compound  space group  system  method  lattice specific heat at 298 K in the harmonic approximation (r2SCAN) [J/(mol K)]
double perovskite strontium yttrium tantalate (Sr2YTaO6)  -  -  r²SCAN, harmonic, at constant volume  204
Zn2Sn2Sb3As  C2, no. 5  -  r²SCAN+rVV10, harmonic, at constant volume  191.2
ZnPt3O6  Cmmm, no. 65  element: Zn  r²SCAN, harmonic, at constant volume  182
HfZrC  Imma, no. 74  -  r²SCAN, harmonic, at constant volume  61.2